1. digallium pentatelluride (Ga2Te5) (I4/m): r2SCAN+rVV10 net magnetic moment 0.00 μB per formula unit
2. Co5AgAl6 (Cmmm): SCAN+rVV10 (remark: another spin order may be lower) net moment 3.46 μB/formula unit
3. ScMnSi (Pnma): HISS (remark: other calculations of this phase find no net moment) net moment 3.81 μB/formula unit
4. MnNi6Zn (P-6m2): PBEsol total spin moment 5.62 μB/formula unit
5. antimony sesquioxide (Sb2O3) (I4_1cd): r2SCAN+rVV10 total spin moment 0.00 μB per formula unit
6. VCrB4 (Pmma): AM05 (remark: another spin order may be lower) net magnetic moment per f.u. 1.21 μ_B
7. Fe3NiB2 (Fmm2): LDA magnetic moment per formula unit 5.60 μB
8. Ba2MnCoO6 (P4/mmm): revPBE (remark: another spin order may be lower) magnetic moment per formula unit 5.91 μB
9. Ti2V4O9 (P-3c1): r2SCAN+U total spin moment per formula unit 0.00 μB
10. Ni2CuC2 (P4/mbm): r²SCAN total spin moment 0.00 μB/formula unit
11. LiCrGe2O6 (C2/c): r2SCAN+U total spin moment per formula unit 3.0 μB
12. MgMo3Co4Ge4 (I-42m): r2SCAN+rVV10 total spin moment 0.00 μB/formula unit
13. PbTiO2 (C2/m): r2SCAN+U+rVV10 magnetic moment per formula unit 0.00 μB
14. neptunium monotelluride (NpTe) (Fm-3m): LDA (remark: other calculations of this phase find no net moment) net moment per formula unit 4.36 μB
15. RhOF (P213): r²SCAN net magnetic moment per f.u. 0.00 μ_B
16. ScNiAs (F-43m): r2SCAN+rVV10 net moment per formula unit 0.00 μB